Simulation summary

Formula  Space group  System  Method  Result
SrYIn4  No. 119  -  SevenNet-0 (machine-learned potential)  lowest optical phonon frequency at Γ (imaginary shown as negative) -38.47 cm-1
Co2AlSi2  No. 164  +1% (0001) biaxial strain  DFT (PBEsol)  lowest optical phonon frequency at Γ (imaginary shown as negative) 206.5 cm-1
NaCaLuH6  No. 174  pressurized to 2.5 GPa  DFT (PBEsol)  lowest optical phonon frequency at Γ (imaginary shown as negative) 61.10 cm-1
TiPdSi2  Pmn21  -  DFT (PBEsol)  lowest optical phonon frequency at Γ (imaginary shown as negative) 93.76 cm-1; λ_e-ph 0.456; electronic mean free path at T = 300 K 2.998 nm